Computed values

formula	space group	system	method	remark	result	experimental value
tetragonal As2O5	-	oxygen-site nitrogen, site 8b at 0.02 0.76 0.67	HSE06	-	transition level above valence band (+3/+2) 1.55 eV; transition level below conduction band (+3/+2) 2.14 eV; transition level above valence band (0/-1) 2.29 eV; transition level below conduction band (0/-1) 1.39 eV	-
KNa3Ag2As2	Pm	-	r2SCAN	-	formation energy -0.5 eV/atom	-
Ta3CrW2C3	P3m1	-	MACE-MPA-0 (machine-learned potential)	-	bulk modulus 286 GPa	-
Ba2MgSnSe5	Cmc21	-	r2SCAN+rVV10	-	energy above hull 49 meV/atom; cohesive energy 4.12 eV/atom; density 5.13 g/cm³; formation energy with spin-orbit coupling -1.535 eV/atom	-
CaAg2US4	Cm	-	r2SCAN	-	effective density of valence states at 300 K 2.5e+20 per cm³; distance to the next valence band of its spin 0.07 eV; distance to the valence top of the other spin 0.24 eV	-
CaMg2TeO6	R3	at 600 K	r2SCAN	-	median free path (heat carriers) 16 nm; median speed (heat carriers) 3.8 km/s; median lifetime (heat carriers) 3.5 ps	-
CePaMoO6	P-31c	-	r2SCAN+U	-	energy above hull 169 meV/atom; density 7.20 g/cm³	-
yellow HgI2	Cmc21	at 2 GPa	r2SCAN+D3(BJ)	without LO-TO splitting	highest zone-center phonon frequency 189 cm-1	HgI2 (red, P42/nmc) at ambient pressure: highest zone-centre phonon = 144 cm⁻¹ (single crystal, B1g mode; some weaker modes not observed, Raman)
Ca2FeNbO6	P21/c	-	r2SCAN+U	-	bulk over shear modulus 1.87; longitudinal sound speed 8.05 km/s; transverse sound speed 4.49 km/s; mean sound speed 5.00 km/s; Debye temperature 656 K; minimum lattice thermal conductivity 1.8 W/(m K)	-
Rb2CdI2Cl2	Ama2	-	r2SCAN+rVV10	-	volume 37 Å³/atom	-
AlGaTe2	P4/mmm	-	HSE06	-	calculated band gap 0.0 eV	-
Sc2S3	R-3c	(10-10) surface plane, 7.4 Å film	HISS	doubtful: it includes the strain energy of another functional's geometry	surface energy 0.6 J/m2	-
VTcSe4	Cm	-	r2SCAN+rVV10	-	mean Bader charge (V) 1.34 e; mean Bader charge (Tc) 0.62 e; mean Bader charge (Se) -0.49 e	-
rhombohedral beta-CuSCN	-	hole transport	r2SCAN + spin-orbit coupling	-	highest power factor over relaxation time (300 K) 9.5 ×10¹⁰ W/(m K² s); highest power factor over relaxation time (600 K) 26 ×10¹⁰ W/(m K² s); highest power factor over relaxation time (900 K) 46 ×10¹⁰ W/(m K² s)	-
Cu2NiO3	Pmmn	-	r2SCAN+U	-	net magnetic moment 0.0 μB/atom	-
Pb2CdSnTe4	Cccm	+1.6% uniaxial strain along [100]	r2SCAN	-	lattice constant a 9.161 Å; lattice constant b 12.75 Å; lattice constant c 8.947 Å; density 7.348 g/cm³; mean distance to the nearest neighbour 3.142 Å; shortest distance from Sn to its first shell of neighbours 3.147 Å	-
K6Hg2O	Fm-3m	-	r2SCAN	-	volume 39 Å³/atom	-
SrCa5Te6	C2/m	-	r2SCAN shifted to the HSE06 gap + spin-orbit coupling	-	calculated onset above band gap 1.06 eV; onset of direct absorption at 10 per μm 3.35 eV; direct absorption at 589 nm 0.00 per μm; efficiency of an ideal solar cell 0.5 μm thick by direct absorption 2.4 %	-
thortveitite-type Sc2Ge2O7	-	-	r2SCAN	-	energy above hull 11 meV/atom; cohesive energy 6.01 eV/atom; density 4.20 g/cm³	-
Cs2NbBr5Cl	I4mm	-	r2SCAN+rVV10	-	mean Bader charge (Cs) 0.86 e; mean Bader charge (Nb) 2.02 e; mean Bader charge (Br) -0.62 e; mean Bader charge (Cl) -0.62 e	-
Cs2Sr(TeO4)(TeO3)	P3m1	-	HSE06	-	calculated band gap 4.3 eV	-
Ti2InC MAX phase	-	(10-11) surface plane	r2SCAN+rVV10	-	surface energy 2.3 J/m2	-
In4S4TeSe	Cm	-	HSE06+D3	-	calculated smallest direct gap 1.002 eV	-
Cd3ZnSe4	R3m	at 2 GPa	r2SCAN+D3(BJ)	-	calculated smallest direct gap 1.142 eV	-
Tl3SbS3	R3m	hole transport	r2SCAN + spin-orbit coupling	The undoped crystal's own electrons and holes change the coefficient by 10 μV/K or more up to 10¹⁸ per cm³ at 900 K, and the second set's often at heavier doping and lower temperature too. Those values hang on the gap, and on giving electrons and holes the same relaxation time. r2SCAN usually makes a gap too narrow. HSE06 gives these bands a gap of 1.58 eV	Seebeck coefficient at 300 K (doping 1e+18 per cm³) 531 μV/K; Seebeck coefficient at 300 K (doping 1e+19 per cm³) 336 μV/K; Seebeck coefficient at 300 K (doping 1e+20 per cm³) 165 μV/K; Seebeck coefficient at 300 K (doping 1e+21 per cm³) 87 μV/K	-
kesterite-type Cu2ZnSiSe4	-	-	r2SCAN	-	field gradient Vzz (Zn) -0.83 ×10²¹ V/m²; field gradient's asymmetry (Zn) 0.00; quadrupole coupling size (Zn) 2.44 MHz; highest NQR line (Zn) 0.733 MHz; field gradient Vzz (Si) 0.024 ×10²¹ V/m²; field gradient's asymmetry (Si) 0.00	-
LaZn2Ga2	I4/mmm	-	r2SCAN	-	colour CIELAB (L*) 79; colour CIELAB (a*) -1; colour CIELAB (b*) 1; colour CIELAB (C*) 1	-
MgCdTe2	P3m1	tellurium-on-cadmium antisite	r2SCAN+rVV10 with HSE06 band edges	-	unpaired electrons (charge +2) 0.00; unpaired electrons (charge +1) 1; unpaired electrons (charge 0) 0.00; unpaired electrons (charge -1) 1; unpaired electrons (charge -2) 0.00	-
1L-ZrSeS/1L-WTe2	-	-	r2SCAN+rVV10 with HSE06 band edges	unreliable, as it has next to no gap; this method failed a lab check: barrier for holes	hole barrier from the lower sheet into the upper 1.359 eV	-
Ta3Rh2Pt3	Immm	-	r2SCAN	-	shear modulus 113 GPa; Young's modulus 296 GPa; Poisson ratio 0.31; density 17.8 g/cm³; hydrostatic bulk modulus 262 GPa; universal anisotropy index 0.52	-
InP	-	indium-site silicon next to indium-site silicon	HSE06	-	binding energy (positive if they attract) (Si_In(+1) + Si_In(+1) → Si_In–Si_In(+2)) -0.41 eV	-
Ta4SnC2As	P-6m2	+2.4% biaxial strain in the (0001) plane	HSE06	-	density of states within about 0.2 eV of the Fermi level 0.262 states/eV per atom; energy relative to the unstrained cell 15.85 meV/atom; mean in-plane stress, positive in tension 7.202 GPa	-